Calculated properties

MnCoNi$_2$B$_4$ (Pm, No. 6)
functional: SevenNet-l3i5 (machine-learned potential)
unit cell volume: 65.02 Å³
number of atoms in the cell: 8

Y$_3$Tl$_5$ (Cmcm, No. 63)
functional: r²SCAN
conventional cell volume (Z = 4): 853.4 Å³
volume per atom: 26.67 Å³